DFT results

r2SCAN predicts that Ba2La2O5 in Pnma has a constant-volume heat capacity at 50 K of 63.9 J/(mol K), a constant-volume heat capacity at 100 K of 124.2 J/(mol K), a constant-volume heat capacity at 200 K of 180.9 J/(mol K), a constant-volume heat capacity at 298 K of 201.6 J/(mol K), a constant-volume heat capacity at 600 K of 217.8 J/(mol K) and a constant-volume heat capacity at 1000 K of 222.3 J/(mol K). r2SCAN predicts that Cs3AlO3 in P21/c has a constant-volume heat capacity at 50 K of 67.2 J/(mol K), a constant-volume heat capacity at 100 K of 98.7 J/(mol K), a constant-volume heat capacity at 200 K of 130.9 J/(mol K), a constant-volume heat capacity at 298 K of 147.7 J/(mol K), a constant-volume heat capacity at 600 K of 165.9 J/(mol K) and a constant-volume heat capacity at 1000 K of 171.5 J/(mol K).